Simulation summary

## S8Sb2Zr3 (R-3m, No. 166)
HSE06+D3 results
unit cell volume (hexagonal axes): 890.0 Å³
number of atoms in the cell: 39
volume per atom: 22.82 Å³

## CVW (P31m, No. 157)
PET-OMAD-S (machine-learned potential) results
unit cell volume: 103.4 Å³
number of formula units Z: 3

## In2AlNAs2 (P3m1)
PBEsol results
cell volume V (Z = 1): 132.7 Å³
volume per atom: 22.11 Å³

## AmB2Li4O6 (P4_2/mnm, No. 136)
r2SCAN results
volume of the conventional unit cell: 275.9 Å³
number of atoms in the cell: 26